First-principles data

Crystal	Space group	Method	Remark	Result
KLu2FeO6	R-3	SOGGA	another spin order may be lower	total magnetic moment 3.0 μB per formula unit
Sc6Al2O	Fm-3m	r2SCAN	the magnetic order is undecided	magnetic moment 0.00 μB/formula unit
Bi4Ge5BO17F	P1	r²SCANh	-	total magnetic moment 0.00 μB/formula unit
Mn2VCr3W2O16	Imm2	PBEsol	not the ground state	net magnetic moment 15.58 μB per formula unit
Mg5Cd3Hf4O16	C2	r²SCAN+rVV10	-	magnetic moment 0.00 μB per formula unit
K2NaTeSe2Cl	Amm2	r²SCAN+rVV10	-	net moment 0.00 μB per formula unit
PbRuO3	R3m	PBEsol	not the ground state	net moment 1.56 μB/formula unit
NbRhSb	F-43m	LDA	-	magnetic moment 0.00 μB per formula unit
Al17O21N3	P1	HSE06	-	total magnetic moment per formula unit 0.00 μB
FeAuNi2	Pmma	PBE	another spin order may be lower	magnetic moment per formula unit 4.32 μB
praseodymium oxysulphide	P-3m1	HSEsol	other calculations of this phase find no net moment	total magnetic moment 4.0 μB/formula unit
LaTi2O5	Pmmn	r²SCAN+U	-	magnetic moment per formula unit 0.00 μB
ScZr3C3Cl2	P3m1	r2SCAN	-	total spin moment per formula unit 0.00 μB
Fe2P3O10	P21/m	r²SCAN+U	-	net moment 0.00 μB per formula unit
CsScPt4P2	P4/mmm	r²SCAN+rVV10	-	net magnetic moment 0.00 μB/formula unit
LiGaGe	F-43m	PBE	-	total magnetic moment 0.00 μB per formula unit
WVO4	Cmmm	WC	-	magnetic moment per formula unit 1.86 μB
MoReTe4	P-6m2	r2SCAN	another spin order may be lower	net moment 0.98 μB/formula unit
CaCoNi3O8	R-3m	r2SCAN	another spin order may be lower	magnetic moment 1.00 μB per formula unit
Cu2CdSnTe2S2	C2	HSE06	-	magnetic moment 0.00 μB/formula unit
LiBeB4N5	C2/c	r²SCAN+rVV10	-	magnetic moment 0.00 μB per formula unit
dirubidium tetrathiomolybdate	Pnma	r²SCAN+rVV10	-	magnetic moment 0.00 μB/formula unit
PtS2	P63mc	r²SCAN+rVV10	-	magnetic moment per formula unit 0.00 μB
La5Mg2In	I4/mmm	r2SCAN	-	net magnetic moment 0.00 μB per formula unit